Calculated properties

crystal  symmetry  method  result
Br4Cl3SeTi3  No. 143  r2SCAN+U+rVV10  chlorine electric field gradient (V_zz) -7.78 ×10²¹ V/m²; EFG asymmetry (Cl) 0.64; Cl quadrupolar coupling constant C_Q (absolute value) 15.4 MHz; highest-frequency Cl NQR line 8.19 MHz
alpha-B2CuO6Sr2  -  DFT-r2SCAN  strontium electric field gradient (V_zz) 6.71 ×10²¹ V/m²; EFG asymmetry (Sr) 0.40; Sr quadrupolar coupling constant C_Q (absolute value) 49.5 MHz; highest-frequency Sr NQR line 8.14 MHz; copper electric field gradient (V_zz) -3.15 ×10²¹ V/m²; EFG asymmetry (Cu) 0.43